DFT results

r2SCAN predicts that LaCuGa2Al in I-4m2 has an elastic constant (C11) of 158 GPa, an elastic constant (C12) of 41.4 GPa, an elastic constant (C13) of 62.2 GPa, an elastic constant (C33) of 143 GPa, an elastic constant (C44) of 62.7 GPa and an elastic constant (C66) of 54.8 GPa.
r2SCAN predicts that Bi6TiV2O16 in C2, No. 5 has an elastic constant (C46) of 4.5 GPa.
r2SCAN+rVV10 predicts that C26H16N4O4 in P-1, No. 2 has an elastic constant (C24) of 2.9 GPa, an elastic constant (C25) of -0.5 GPa, an elastic constant (C26) of -3.3 GPa, an elastic constant (C34) of 2.8 GPa, an elastic constant (C35) of 0.3 GPa and an elastic constant (C36) of 4.1 GPa.
r2SCAN+rVV10 predicts that C6H4CuN6O2 in P21/m, No. 11 has an elastic constant (C44) of 4.7 GPa, an elastic constant (C55) of 4.1 GPa, an elastic constant (C66) of 3.1 GPa, an elastic constant (C15) of -2.7 GPa, an elastic constant (C25) of -3.6 GPa and an elastic constant (C35) of 6.1 GPa.
r2SCAN gives CuMgRhF6 in P42nm, No. 102 an elastic constant (C11) of 118 GPa, an elastic constant (C12) of 95.7 GPa, an elastic constant (C13) of 92.4 GPa, an elastic constant (C33) of 166 GPa, an elastic constant (C44) of 25.6 GPa and an elastic constant (C66) of 69.6 GPa.
r2SCAN+rVV10 gives C12H12CoN4O4 in C2/c, No. 15 (remark: elastically unstable) an elastic constant (C46) of -7.0 GPa.
r2SCAN predicts that YSc2Cu4Ge4 in Immm, No. 71 has an elastic constant (C44) of 73.4 GPa, an elastic constant (C55) of 66.8 GPa and an elastic constant (C66) of 89.8 GPa.
r2SCAN gives SrLa2Ag2Al7 in R-3m, No. 166 an elastic constant (C11) of 132 GPa, an elastic constant (C12) of 31.1 GPa, an elastic constant (C13) of 46.6 GPa, an elastic constant (C33) of 140 GPa, an elastic constant (C44) of 50.0 GPa and an elastic constant (C14) of -4.9 GPa.